DFT results

At the DFT (PBE) level, hexagonal cesium arsenide (Cs<sub>3</sub>As) (No. 185) shows a unit cell volume of 1210 Å³ and a number of formula units Z of 6.
At the r²SCAN+rVV10 level, LiO3 (Imm2) shows a cell volume V of 72.80 Å³ and a number of formula units Z of 2.
At the PBE+D3(BJ) level, trigonal ZrSSe (No. 164) shows a cell volume V (6 atoms) of 135.2 Å³.
According to r2SCAN meta-GGA, rhombohedral Pd-Au-Zn compound PdAu<sub>6</sub>Zn<sub>8</sub> (No. 148) has a unit-cell volume (hexagonal axes) of 779.8 Å³, a number of atoms in the cell of 45 and a volume per atom of 17.33 Å³.
According to r²SCAN+rVV10, trigonal Na<sub>3</sub>Bi<sub>3</sub>Se<sub>4</sub>S<sub>2</sub> (No. 164) has a unit cell volume (Z = 1) of 303.8 Å³ and a volume per atom of 25.32 Å³.
At the SevenNet-l3i5 (machine-learned potential) level, monoclinic Na<sub>3</sub>Co<sub>3</sub>GeO<sub>8</sub> (No. 10) shows a volume of the unit cell (15 atoms) of 157.7 Å³.
According to mBEEF, cubic Li-Mo-Os-Ga compound LiMoOsGa (No. 216) has a unit cell volume of 214.2 Å³ and a number of formula units Z of 4.
According to r2SCAN meta-GGA, triclinic Mg<sub>2</sub>ZnTeO<sub>6</sub> (No. 2) has a unit cell volume (20 atoms) of 223.4 Å³.
At the r2SCAN meta-GGA level, trigonal BaAgIrF<sub>6</sub> (barium silver iridium fluoride) (No. 149) shows a unit-cell volume of 159.8 Å³ and a number of formula units Z of 1.
According to DFT (PBEsol), tetragonal Zr-Ag-Ga compound Zr<sub>4</sub>AgGa (No. 97) has a cell volume (12 atoms) of 241.2 Å³ and a volume per atom of 20.10 Å³.
At the MACE-MPA-0 (machine-learned potential) level, monoclinic K<sub>2</sub>SrMg<sub>2</sub>S<sub>4</sub> (potassium strontium magnesium sulfide) (No. 12) shows a volume of the conventional unit cell of 504.1 Å³, a number of formula units Z of 2 and a volume per atom of 28.01 Å³.
At the DFT (PBEsol) level, orthorhombic Hf-Ti-Rh-In compound HfTiRh<sub>6</sub>In<sub>4</sub> (No. 38) shows a unit-cell volume of 385.0 Å³, a number of formula units Z of 2 and a volume per atom of 16.04 Å³.
According to DFT (PBE), rhombohedral La<sub>3</sub>YO<sub>6</sub> (lanthanum yttrium oxide) (No. 148) has a unit cell volume (hexagonal axes, Z = 6) of 1059 Å³.
At the DFT (PBEsol) level, orthorhombic LiAgMn<sub>2</sub>Zr<sub>2</sub>S<sub>8</sub> (No. 44) (remark: not the ground state) shows a unit cell volume (28 atoms) of 542.9 Å³.
According to r2SCAN meta-GGA, alpha-uranium disilicide has a unit cell volume (12 atoms) of 210.4 Å³.
According to r2SCAN meta-GGA, orthorhombic Ba<sub>3</sub>MgO<sub>4</sub> (barium magnesium oxide) (No. 63) has a unit-cell volume of 1181 Å³, a number of formula units Z of 8 and a volume per atom of 18.46 Å³.
According to r2SCAN meta-GGA, orthorhombic HfNiGe (hafnium nickel germanide) (No. 62) has a unit cell volume of 181.6 Å³, a number of atoms in the cell of 12 and a volume per atom of 15.13 Å³.
According to r²SCAN+U+rVV10, orthorhombic Na<sub>2</sub>CoO<sub>3</sub> (sodium cobalt oxide) (No. 36) has a unit cell volume of 331.4 Å³ and a number of atoms in the cell of 24.
At the r2SCAN meta-GGA level, cubic Sc-Ir-Al compound Sc<sub>4</sub>IrAl (No. 216) shows a cell volume V of 2014 Å³ and a number of formula units Z of 16.
At the r2SCAN meta-GGA level, Sc2Ir5GaSi2 (P4/mbm) shows a cell volume (Z = 2) of 302.0 Å³.
At the DFT (PBEsol) level, cubic Mg-Nb-Fe compound MgNbFe<sub>4</sub> (No. 216) shows a conventional cell volume of 302.4 Å³ and a number of atoms in the cell of 24.
According to r2SCAN meta-GGA, cubic AuNa3Te2 (I4_132, No. 214) has a unit-cell volume (Z = 8) of 1455 Å³.
At the r2SCAN meta-GGA level, triclinic K<sub>3</sub>BaYZrSb<sub>4</sub> (No. 1) shows a volume of the conventional unit cell (10 atoms) of 415.8 Å³.
At the rev-vdW-DF2 level, In3GaSe2S2 (R3m) shows a unit cell volume (hexagonal axes) of 645.8 Å³ and a number of formula units Z of 3.